Formula	Symmetry	System	Method	Result
monoclinic Pb(N3)Cl	P2_1/m, #11	-	r2SCAN shifted to the HSE06 gap+SOC	refractive index (589 nm, nearly ⊥ ab plane) 2.13; n (E ∥ b, λ = 589 nm) 2.14; refractive index at 589 nm in a direction 5° from the a axis 3.04
tetragonal LaVO4	-	Cl-on-O substitution (Cl_O), in the growth that favours it most	r2SCAN with HSE06 band edges	formation energy E_f of the defect with charge +1 for a Fermi level at the top of the valence band -1.26 eV; formation energy E_f of the defect with charge 0 for a Fermi level at the top of the valence band 1.88 eV